DFT results

r2SCAN meta-GGA gives V3W5Cu2 (space group P-3) a unit-cell volume (Z = 8) of 1147 Å³.